Formula  Space group  Theory  Result
zinc-blende AlAs  F-43m  PBE+D3(BJ)  unit cell volume (8 atoms) 183.3 Å³
δ-molybdenum mononitride  P63mc  r2SCAN+rVV10  unit cell volume (16 atoms) 159.7 Å³
SnAsPS  Pmn21  r2SCAN+rVV10  unit cell volume 184.3 Å³; number of atoms in the cell 8
PbO  P4/nmm  HSE06  unit cell volume 89.12 Å³; number of atoms in the cell 4